trigonal Rb₂O [P3̄m1, No. 164]
functional: SevenNet-l3i5 (machine-learned potential)
conventional cell volume (Z = 1): 107.7 Å³